Within hybrid DFT (HSE06), cubic Rb<sub>4</sub>BaU<sub>3</sub>O<sub>12</sub> (space group #229) is found to have a calculated energy band gap of 3.84 eV. orthorhombic Ba<sub>3</sub>GeCl<sub>2</sub> (space group #71) was studied in r2SCAN+rVV10, where its intraband plasma frequency equals 0.84 eV, its rms electron group velocity at E<sub>F</sub> equals 2.64 ×10⁵ m/s, its bulk resistivity × electron mean free path equals 195 ×10⁻¹⁶ Ω m², its smallest intraband plasma frequency equals 0.74 eV, its maximum plasma energy ħω_p equals 0.91 eV and its ρλ product along the best axis equals 175 ×10⁻¹⁶ Ω m². Within DFT (r2SCAN), tetragonal Ga<sub>2</sub>MoO<sub>6</sub> (space group #136) is found to have a net magnetization of 0.00 Bohr magnetons per atom. L12 Pt3Ni (space group Pm-3m) was studied in SCAN, where its volume equals 13.8 Å³/atom. Within PBEsol+DMFT, substitutional S on the P site in tetragonal BaMnP (space group #129) (1 in 8) is found to have a largest local d moment surviving at long times in the paramagnet of 1.634 Bohr magnetons and an instantaneous d-shell moment (maximum over sites) of 2.445 Bohr magnetons. Within DFT (r2SCAN), a statistically disordered mixed crystal of Ga<sub>1.75</sub>Rh<sub>0.25</sub>Se<sub>3</sub> (space group #9) is found to have a formation enthalpy of -0.59 eV/atom. hexagonal TiMn<sub>2</sub> (space group #194) (double counting: fixed, bands: r2scan, kelvin: 600) was studied in r2SCAN+DMFT at 600 K with a fixed double counting, where its share of the density of states projected onto magnetic ions at the poorer gap edge in dynamical mean-field theory (0 if there is no gap or a wide band sets it) equals 0.00 %. CaRhO6Br (space group P312) was studied in SevenNet-0 (machine-learned potential), where its volume equals 13.3 Å³/atom.